Simulation summary

Calculations on wurtzite aluminum nitride (-0.5% biaxial strain in the (10-10) plane) with GLLB-SC yield a conduction-band effective mass of 0.32 m_e.
Calculations on intermetallic K2Au3 in R-3m, No. 166 with DFT (r2SCAN) yield a D_calc of 8.20 g/cc, an energy relative to competing phases of 53 meV per atom, a cohesive energy of 2.71 eV/atom and a DOS(E_F) of 0.24 per eV per atom.